Hf4Pt3Au (space group Pm)
functional: LDA
cell volume V (8 atoms): 145.4 Å³

ZnAs$_{2}$ (space group Pna2$_{1}$, no. 33)
functional: GGA-PBEsol
cell volume V (Z = 4): 276.0 Å³

LiYTeSe (space group R3m, no. 160)
functional: r²SCAN
cell volume V (hexagonal axes): 312.0 Å³
number of formula units Z: 3

Nd$_{5}$Ru$_{19}$P$_{12}$ (space group P-62m, no. 189)
functional: r²SCAN
cell volume V: 546.1 Å³
number of formula units Z: 1

Mg2NbN3 (space group C2/c)
functional: r²SCAN
cell volume V: 499.7 Å³
number of formula units Z: 8

CdHgS$_{2}$ (space group P3m1, no. 156)
functional: GGA-PBEsol
cell volume V (4 atoms): 100.7 Å³

Li2Ga2Se3Te (space group C2)
functional: r²SCAN
cell volume V (16 atoms): 399.4 Å³
volume per atom: 24.96 Å³

PtGe (space group P6$_{3}$/mmc, no. 194)
functional: MACE-MPA-0 (machine-learned potential)
cell volume V (Z = 2): 70.09 Å³
volume per atom: 17.52 Å³

Ta3Mn3Ir3Al2Tl (space group Imm2)
functional: r²SCAN
cell volume V (Z = 2): 351.5 Å³

greenockite (CdS)
functional: vdW-DF-cx
cell volume V: 99.80 Å³
number of atoms in the cell: 4

GeSe (space group Cc)
functional: optB86b-vdW
cell volume V: 1530 Å³
number of formula units Z: 32
volume per atom: 23.91 Å³

K$_{6}$OTe$_{2}$ (space group Fm-3m, no. 225)
functional: r2SCAN+D3(BJ)-ATM
cell volume V: 1178 Å³
number of formula units Z: 4

Cr3PtB3 (space group Cmcm)
functional: r²SCAN
cell volume V: 286.4 Å³
number of formula units Z: 4

Ga2HfTaN5 (space group Pmn21)
functional: r²SCAN
cell volume V: 423.0 Å³
number of formula units Z: 4

chalcopyrite CuGaS$_{2}$
functional: PW91
cell volume V: 309.8 Å³
number of atoms in the cell: 16

Ga$_{2}$GeSe (space group I-42d, no. 122)
functional: GGA-PBEsol
cell volume V (16 atoms): 377.8 Å³

VSnTaS6 (space group P3m1)
functional: optPBE-vdW
cell volume V (9 atoms): 188.9 Å³

TlSr2NbO6 (space group P21/c)
functional: GGA-PBEsol
cell volume V (20 atoms): 276.6 Å³

Ba$_{2}$CePuO$_{6}$ (space group Fm-3m, no. 225)
functional: GGA-PBEsol
cell volume V: 673.0 Å³
number of formula units Z: 4
volume per atom: 16.83 Å³

rock-salt SnSb (space group Fm-3m)
functional: LAK
cell volume V: 249.4 Å³
number of atoms in the cell: 8
volume per atom: 31.17 Å³

ScPt$_{2}$Si (space group Cmcm, no. 63)
functional: r²SCAN
cell volume V (16 atoms): 253.9 Å³

VMoSe$_{3}$Te (space group P3m1, no. 156)
functional: HSE06+D3(BJ)
cell volume V (Z = 1): 118.8 Å³

Li$_{3}$AgF$_{4}$ (space group R-3m, no. 166)
functional: GGA-PBEsol
cell volume V (hexagonal axes): 225.2 Å³
number of atoms in the cell: 24

Ag$_{2}$CdGeO$_{4}$ (space group P-1, no. 2)
functional: r²SCAN
cell volume V (Z = 6): 640.8 Å³
volume per atom: 13.35 Å³

Cu3Au3Ga2 (space group R32)
functional: r²SCAN
cell volume V (hexagonal axes, 24 atoms): 359.5 Å³

CdMg3O4 (space group R-3m)
functional: SevenNet-l3i5 (machine-learned potential)
cell volume V (hexagonal axes, 24 atoms): 254.5 Å³

Bi$_{2}$CdS$_{4}$ (space group C2/m, no. 12)
functional: MS2
cell volume V: 689.1 Å³
number of formula units Z: 4

PdCd$_{2}$Ga (space group Fmmm, no. 69)
functional: GGA-PBEsol
cell volume V: 560.8 Å³
number of formula units Z: 8
volume per atom: 17.52 Å³

Mg2CuAg3 (space group R-3m)
functional: EAM (force field)
cell volume V (hexagonal axes): 333.6 Å³
number of formula units Z: 3
volume per atom: 18.53 Å³

ScZr$_{2}$Rh$_{4}$Zn (space group R-3m, no. 166)
functional: r²SCAN
cell volume V (hexagonal axes, 24 atoms): 391.4 Å³
volume per atom: 16.31 Å³

Bi$_{2}$OS$_{2}$ (space group Ibam, no. 72)
functional: r²SCAN
cell volume V (20 atoms): 444.8 Å³
volume per atom: 22.24 Å³

In3Ga3AlBN8 (space group Cm)
functional: PET-MAD-S 1.6 (machine-learned potential)
cell volume V (32 atoms): 386.5 Å³
volume per atom: 12.08 Å³